Simulation summary

Al on the Sn site in Sn3Ba4O10 [I4/mmm] (2a site (0, 0, 0), most favorable growth conditions for the defect) was studied in r2SCAN with HSE06 band edges, where its formation energy with Fermi level at valence band top (charge +2) equals 0.54 eV and its formation energy with Fermi level at valence band top (charge -1) equals 2.84 eV.

Within r2SCAN+rVV10, Sn3Se4 [R-3m] is found to have a states at Fermi level with spin-orbit coupling of 0.35 per eV per atom.

SnTiO4(010) [Cmmm] (O termination above TiSnO2, from the bulk band edges) was studied in HSE06 hybrid DFT, where its surface electron affinity equals 4.93 eV.

Within r2SCAN+rVV10, amorphous Al84Hf16 oxide (remark: a learned potential made the glass) is found to have a density of 4.442 g/cm³, a Young's modulus of 159.453 GPa, a mean coordination of the cations of 4.864, a mean bond length of 1.868 Å and a formation energy of -3.317 eV/atom.